Formula  Symmetry  Functional  Result
Ni5Al3  Cmmm  LDA  cell volume (Z = 2) 173.9 Å³
monoclinic Li<sub>3</sub>PSSe<sub>3</sub>  Cm  MACE-MPA-0 (machine-learned potential)  cell volume 367.8 Å³; number of atoms in the cell 16